First-principles data

Within r²SCAN+rVV10, a cubic SrO(100)/P-AuBr(001) stack is found to have a work of separation of 0.332 J/m², a shortest distance across of 3.13 Å and an interface dipole of -0.771 eV.
tetragonal zirconia-type ZrO2(001) with a Sn(100) overlayer was studied in r²SCAN+rVV10 (remark: this method failed a lab check: a work of adhesion's change between two substrates), where its work of separation equals 0.46 J/m², its work of adhesion (at most twice the metal's surface energy) equals 0.46 J/m² and its contact angle equals 103 degrees.
Within r²SCAN+rVV10, a cubic MgPd(110)/fcc Cu(110) stack, lattice match 2 is found to have a work of separation of 2.81 J/m², a shortest distance across of 2.55 Å and a contact potential of -0.328 eV.
I-42d CdSnAs2(101) on P-4m2 InGaSb2(100) [zincblende (110)] was studied in r²SCAN+rVV10, where its work of separation equals 0.69 J/m², its shortest distance across equals 2.58 Å and its interface dipole equals 0.00 eV.